compound; space group; system; method; remark; result
cubic tetranickel nitride; -; -2.4% biaxial strain in the (001) plane; r²SCAN; doubtful; minimum optical phonon frequency ω_min at the Γ point (imaginary modes negative) 61.08 1/cm
AuTa4; I4/m; -; r²SCAN; -; electronic density of states near the Fermi level (within about 0.2 eV) 0.823 states/eV per atom
Bi2O3; Pbca; (210) surface; r2SCAN+rVV10; -; γ_surf 0.34 J m⁻²
Ni7Ru; Fm-3m; -; HSE06; -; "electronic density of states near the Fermi level (within about 0.2 eV) 0.428 states/eV per atom; DOS spin polarization near EF -60.49 %; max. atomic spin moment ms 2.021 μB"
IrNi2Co; Pmm2; -; r²SCAN; -; "bare plasma frequency ωpl 5.18 eV; rms band velocity at the Fermi level 3.30 ×10⁵ m/s; ρ0 × λ 7.86 ×10⁻¹⁶ Ω m²; minimum plasma energy ħω_p 4.57 eV; largest intraband plasma frequency 5.84 eV; product of resistivity and electron mean free path along the most favourable axis 6.28 ×10⁻¹⁶ Ω m²"
(001) Ti2HfSb surface; Cmcm; 3.9 Å film; HSE06; -; work function Φ 4.01 eV
Cd2SiAs4; Pnma; point defect H_i; r2SCAN with HSE06 band edges; -; "(+/−) level relative to the valence band maximum 0.16 eV; (+/−) level's depth below the conduction band minimum 0.61 eV"
Ti4YCa3O12; Pm; -; r2SCAN+U; -; "bare plasma frequency ωpl 1.83 eV; rms band velocity at the Fermi level 3.03 ×10⁵ m/s; ρ0 × λ 44.8 ×10⁻¹⁶ Ω m²; minimum plasma energy ħω_p 1.69 eV; largest intraband plasma frequency 1.95 eV; product of resistivity and electron mean free path along the most favourable axis 40.4 ×10⁻¹⁶ Ω m²"